First-principles data

formula	space group	system	functional	remark	result
hexagonal InN (11-20) covered by orthorhombic Rb2P3 (111)	-	-	r²SCAN+rVV10 with HSE06 band edges	-	band offset VBM(Rb2P3) − VBM(InN) 1.19 eV; band offset CBM(Rb2P3) − CBM(InN) 1.86 eV
monoclinic Cr1 Hf2 Na2 Te6	C2/m	-	r²SCAN+rVV10	-	volume per atom 29.5 Å³ per atom
Rb2AuAsS4	P21/m	-	r²SCAN+rVV10	-	volume per atom 28.1 Å³ per atom
orthorhombic Ca3 Cu2	Cmc21	-	r²SCAN+rVV10	-	Cu–Cu nearest-neighbor distance 2.45 Å; Ca–Cu nearest-neighbor distance 2.94 Å
rhombohedral As2 Ba2 O8 Sr1	R-3m	conduction electrons	r²SCAN + SOC	-	maximum power factor divided by relaxation time at 300 K 2.7 ×10¹⁰ W/(m K² s); maximum power factor divided by relaxation time at 600 K 7.4 ×10¹⁰ W/(m K² s); maximum power factor divided by relaxation time at 900 K 13 ×10¹⁰ W/(m K² s)
orthorhombic Mg2 N3 V1	Cmc21	-	r²SCAN	-	magnitude of CQ(V) 5.14 MHz; highest ν_NQR(V) 1.05 MHz
tetragonal O3 Sc10 Tl4	I4/mmm	-	the Boltzmann equation for a metal (on r²SCAN's electron-phonon coupling, with PBEsol's spin-orbit correction)	-	electron mean free path λ at 300 K (r2SCAN, with any SOC correction) 3.1 nm; electron-phonon resistivity ρe-ph at T = 300 K 95.95 μΩ-cm; line resistivity at 8 nm linewidth and 300 K (square cross-section, r2SCAN with any spin-orbit coupling correction) 90.5 μΩ-cm; electron Drude lifetime τD at T = 300 K from r2SCAN, with spin–orbit correction if any 12.4 fs; r2SCAN electrical resistivity anisotropy ratio (max/min, including any SOC correction) 3.03; r2SCAN electron-phonon resistivity at 300 K in the lowest-resistivity direction, including any SOC correction 74.50 μΩ-cm
monoclinic Ag1 Cl5 Li1 Y1	C2/c	-	r²SCAN+rVV10 shifted to the HSE06 gap	-	absorption threshold for vertical transitions at α = 1 μm⁻¹ 5.47 eV; computed offset of the absorption onset above the band gap 0.51 eV; absorption threshold for vertical transitions at α = 10 μm⁻¹ 5.70 eV; α_dir(589 nm) 0.00 per μm; theoretical maximum power conversion efficiency of a 0.5 μm thick solar cell from direct absorption 0.0 %
zinc blende GaN	F-43m	N_i defect	r²SCAN with HSE06 band edges	-	N_unpaired (q = +2) 1; N_unpaired (q = +1) 2; N_unpaired (q = 0) 1; N_unpaired (q = -1) 0.00
tetragonal Co1 Ga10 Ni1 Sc2	P4/mmm	-	r²SCAN	metallic, and in good metals electrons carry most of the heat	ratio of bulk modulus to shear modulus 1.77; longitudinal speed of sound 5.15 km/s; transverse wave speed cT 2.92 km/s; mean acoustic wave velocity 3.25 km/s; Debye temperature 385 K; minimum lattice thermal conductivity 0.97 W/m-K
rhombohedral I6 Mn1 Na2 Sn1	R3	-	PBEsol+SOC	-	largest single-site spin moment (m_max) 4.347 Bohr magnetons; largest magnitude of the atomic orbital moment μL 0.028 Bohr magnetons
Ir2FeGa	Fm-3m	-	r²SCAN + SOC	-	orbital moment per Ir atom (M ∥ a) 0.051 Bohr magnetons; orbital moment per Fe atom (M ∥ a) 0.048 Bohr magnetons
orthorhombic Na2 Pt1 Se2	Cmc21	Na_Pt defect, in the growth that favours it most	r²SCAN with HSE06 band edges	further charges may be stable	formation energy (charge -1, Fermi level at VBM) 1.59 eV
Pd7InAs2Te2	I4/mmm	-	r²SCAN	-	orbital-resolved DOS at EF for Te 5p (eV⁻¹ per Te atom) 0.50
Ca2IrIn8	P4/mmm	-	r²SCAN	-	electronic DOS at the Fermi energy 0.37 per eV per atom
tetragonal Co1 Nd1 Si1	P4/nmm	-	r²SCAN	-	modulus of rigidity (G) 42.0 GPa; E 105 GPa; negative ratio of transverse to axial strain 0.24; theoretical density 6.72 g cm⁻³; bulk modulus (K) 62.7 GPa; universal elastic anisotropy (AU) 2.3
tetragonal Al2 C1 Mn2 Y1	P4/mmm	-	MS-PBEl	doubtful	volume per atom 14.3 Å³ per atom
tetragonal Al3 Au1 Mg1	I4mm	-	r²SCAN	-	K0 80 GPa
trigonal Cu1 Mg2 Pd3	P-3m1	-	r²SCAN	-	bare plasma frequency ωpl 4.73 eV; square root of the mean-square Fermi velocity 6.17 ×10⁵ m/s; λ × ρ0 16.1 ×10⁻¹⁶ Ω m²; lowest plasma frequency ωp 3.88 eV; highest plasma frequency ωp in any direction 5.10 eV; resistivity scaling figure of merit ρλ for the best axis 14.4 ×10⁻¹⁶ Ω m²
M-LiTa3O8	-	-	r²SCAN	-	ε∞ (r2SCAN) 4.72
monoclinic Ba2 Cr1 O5(100) slab	C2/m	outermost layer O, subsurface Cr, from the bulk band edges	HSE	-	surface electron affinity 4.05 eV
Rb3NaNp2Te6	C2/m	-	r²SCAN+rVV10	-	spacing between the uppermost valence band and the next one of like spin 0.00 eV
tetragonal Ba1 Np1 Rb1 S4	I4mm	-	r²SCAN+rVV10	-	occupied Np 5f band center relative to the valence band maximum -1.23 eV; number of 3p electrons per sulfur atom in filled states 4.7; occupied S 3p band center relative to the valence band maximum -1.99 eV
triclinic F5 O7 V4	P1	-	r²SCAN+U and HSE06	-	band center of the strongest IR absorption 691 cm⁻¹; absolute infrared intensity of the most intense band 3097 km/mol; ΣI_IR 21529 km/mol; highest LO frequency of the IR-active modes 1057 cm⁻¹